* ordered BaIn$_{0.5}$Ga$_{1.5}$ [Cm]: DFT-r2SCAN density of states at the Fermi level 0.16 per eV per atom
* Sb$_2$AsS$_2$ [C2/m], nanosheet, 3 layers thick: rVV10 cleavage energy E$_{cl}$ 0.61 J m-2
* titanium sesquioxide [Immm]: r2SCAN+U energy lowering from the most stable collinear to a spiral spin structure 0.0 meV per magnetic atom, turn angle per unit length of the magnetic spiral 0 ° per nm, deviation from collinearity of the nearest mutually rotated spins in the spin spiral 0.00 °
* a-HfO$_2$/largely disordered Ba$_3$Ni interface, with 2 interfacial O atoms per nm²: DFT-r2SCAN (remark: a learned potential made the glass; this method failed its lab check) effective work function (EWF) 3.388 eV
* Pt$_2$ZnAl$_3$ [Pmc2$_1$]: DFT-r2SCAN unscreened Drude plasma frequency ħω_p 5.26 eV, minimum unscreened plasma energy over polarizations 4.22 eV, lowest plasmon frequency 19.09 eV, solar absorptance at zero transmittance 45 %, visible transmittance T$_{vis}$ at a film thickness of 10 nm 30 %, hyperbolic bandwidth 0.00 eV
* Cu2MoO3 [P-1]: DFT-r2SCAN E$_f$ -1.34 eV atom⁻¹
* SrBi$_2$HfO$_6$ [R3]: v2-sregTM conduction-band effective mass 0.99 m₀
* Lu$_2$InGa$_2$N$_5$ [I4mm]: DFT-HSE06 optical absorption threshold at 10 per micron 3.086 eV, optical reflectance for 589 nm light 25.18 %, index of refraction at 589 nm 3.012, k (589 nm) 0.074, index of refraction at 193 nm 2.408, k (193 nm) 1.930
* Ca3Zr2O7 [Cmc21]: DFT-HSE06 calculated smallest direct band-gap energy E$_g$,dir 5.76 eV, bandgap calculated with spin–orbit coupling (SOC) 5.64 eV
* Mn3RuRh12 [P4/mmm]: DFT-r2SCAN E$_f$ -0.16 eV atom⁻¹
* Cu$_2$ZnSiTe$_2$Se$_2$ [C2]: DFT-r2SCAN (remark: signs depend on the cell's orientation) e14 coefficient 0.05 C/m², e16 coefficient -0.04 C/m², e21 coefficient 0.00 C/m², e22 coefficient 0.03 C/m², e23 coefficient 0.05 C/m², e25 coefficient 0.05 C/m²
* double perovskite lanthanum zinc titanate, Zn antisite on the La site: DFT-HSE06 (-/+) level relative to the valence band maximum 0.60 eV, (-/+) level's depth below the conduction band minimum 4.09 eV